DFT results

1. TiSn3S6Se2 (C2, monoclinic), neutral sulfur antisite on the tin site (next to 4 S and 2 Se), 24-atom supercell, referenced to the pure elements: r2SCAN+rVV10 formation enthalpy 2.4 eV
2. ScMg4Ag (P4/mmm, tetragonal): r²SCAN Drude plasma frequency 4.86 eV, rms band velocity at the Fermi level 5.98 ×10⁵ m/s, electrical resistivity times electron MFP 13.4 ×10⁻¹⁶ Ω m², smallest intraband plasma frequency 3.60 eV, highest plasma frequency ω_p in any direction 5.38 eV, resistivity × MFP along the best axis 11.2 ×10⁻¹⁶ Ω m²